Calculated properties

compound; symmetry; method; conventional cell volume [Å³]; number of formula units Z
NaTiAs; P4/nmm; r²SCAN; 125.7; 2